Computed values

crystal  symmetry  functional  result
Ag3AsSe4  P-43m, #215  WC  conventional cell volume (8 atoms) 203.2 Å³
Ti3FeTe6  R-3, #148  LDA  conventional cell volume (hexagonal axes, Z = 3) 661.6 Å³; volume per atom 22.05 Å³
HfSi2  P6222, #180  r2SCAN  conventional cell volume (9 atoms) 144.2 Å³; volume per atom 16.02 Å³
Ni3Zn2PtCu9  Cm, #8  PBEsol  conventional cell volume (Z = 2) 348.9 Å³
CaZr(BO3)2  R-3  r2SCAN  conventional cell volume (hexagonal axes, 30 atoms) 340.5 Å³
YLuO3  R32, #155  r2SCAN+D3(BJ)-ATM  conventional cell volume (hexagonal axes) 419.4 Å³; number of formula units Z 6
ordered Ta2.5Nb0.5C2  P4/m, #83  PBEsol  conventional cell volume 118.3 Å³; number of atoms in the cell 10; volume per atom 11.83 Å³
Cu2SiS3  Cmc21, #36  r2SCAN  conventional cell volume (Z = 4) 418.8 Å³; volume per atom 17.45 Å³
double perovskite Ca3WO6  -  r2SCAN+D3  conventional cell volume 254.0 Å³; number of atoms in the cell 20; volume per atom 12.70 Å³
Co2Zn2SnGe  Amm2, #38  PBEsol  conventional cell volume 184.3 Å³; number of formula units Z 2; volume per atom 15.36 Å³
Zr8Bi2S  C2/m, #12  r2SCAN  conventional cell volume (22 atoms) 504.9 Å³; volume per atom 22.95 Å³
Sc6N3S2O  C2/m, #12  PBEsol  conventional cell volume (Z = 2) 311.7 Å³; volume per atom 12.99 Å³
PtPd2Zn6  C2/m, #12  PBEsol  conventional cell volume (18 atoms) 248.5 Å³
La4Sb2AsP  P2/m, #10  r2SCAN+rVV10  conventional cell volume 252.2 Å³; number of atoms in the cell 8
Pt2Ni  C2/m  PBEsol  conventional cell volume 163.6 Å³; number of atoms in the cell 12
SrAgAsO4  Cmcm, #63  MACE-MPA-0 (machine-learned potential)  conventional cell volume (Z = 4) 444.9 Å³